DFT results

CaZnO2 (Pmmn) / MACE-MPA-0 (machine-learned potential) / cell volume V (Z = 2): 96.94 Å³ / volume per atom: 12.12 Å³
PtPd<sub>8</sub>Zn<sub>2</sub> (No. 12) / SevenNet-0 (machine-learned potential) / unit cell volume (22 atoms): 334.2 Å³
alpha-beryllium dichloride / DFT-LDA / volume of the unit cell (Z = 4): 242.5 Å³ / volume per atom: 20.21 Å³
CoPtNiSi3 (R3m) / DFT (PBEsol) / unit-cell volume (hexagonal axes, 18 atoms): 241.2 Å³
Pb<sub>2</sub>TeSe (No. 123) / GFN1-xTB (tight binding) / conventional cell volume: 113.3 Å³ / number of formula units Z: 1
β-sodium tetrahydridoborate (No. 137) / hybrid DFT (HSE06) / cell volume V (12 atoms): 109.8 Å³ / volume per atom: 9.150 Å³
K<sub>3</sub>Ag<sub>3</sub>As<sub>2</sub> (No. 166) / DFT (r2SCAN) / volume of the conventional unit cell (hexagonal axes, Z = 3): 663.1 Å³
Mg<sub>2</sub>Pt<sub>2</sub>Ga (No. 12) / SG4 / volume of the conventional unit cell (10 atoms): 171.4 Å³ / volume per atom: 17.14 Å³
TaPO<sub>5</sub> (No. 129) / MACE-MPA-0 (machine-learned potential) / volume of the unit cell: 171.5 Å³ / number of formula units Z: 2
zinc gallium sulfide (No. 164) / r2SCAN+D3(BJ) / unit cell volume: 283.1 Å³ / number of atoms in the cell: 14 / volume per atom: 20.22 Å³
LiNi2NbO6 (R3) / DFT (r2SCAN) / cell volume V (hexagonal axes, Z = 3): 293.4 Å³ / volume per atom: 9.780 Å³
Ti<sub>2</sub>GaSi (No. 127) / DFT (r2SCAN) / cell volume: 986.2 Å³ / number of formula units Z: 16
TaIrCo<sub>2</sub> (No. 123) / DFT (PBEsol) / volume of the unit cell: 50.75 Å³ / number of atoms in the cell: 4
Ni<sub>2</sub>PdCuSn<sub>4</sub> (No. 164) / hybrid DFT (HSE06) / unit cell volume (Z = 1): 144.8 Å³
lanthanum orthoniobate (No. 36) / hybrid DFT (HSE06) / unit-cell volume: 326.2 Å³ / number of formula units Z: 4
half-Heusler TiNiGe / PET-OMat-S (machine-learned potential) / unit cell volume (12 atoms): 181.5 Å³